DFT results

r2SCAN+rVV10 run on Br6 Np1 Pb1 Tl1 (Cc, #9) finished: unit-cell volume (Z = 4) = 1204 Å³
r²SCAN run on CsRbCaClI3 (Imm2) finished: volume of the unit cell (Z = 2) = 633.1 Å³
PBE+D3(BJ) run on Mg1 O2 Sn1 (P4mm, #99) finished: cell volume = 68.37 Å³, number of atoms in the cell = 4
r²SCAN run on Li18Cu12P13 (R3) finished: unit cell volume (hexagonal axes) = 1712 Å³, number of formula units Z = 3
rev-vdW-DF2 run on α-zinc silicate finished: unit cell volume (hexagonal axes, Z = 18) = 1595 Å³
HSE run on InAsO4 (Cmcm) finished: cell volume V = 318.0 Å³, number of formula units Z = 4
r²SCAN run on Ag1 Cs2 F6 Tl1 (Fm-3m, #225) finished: unit cell volume (Z = 4) = 768.3 Å³
r²SCAN run on C2 N3 Ta2 W3 (P3m1, #156) finished: unit cell volume (Z = 1) = 105.5 Å³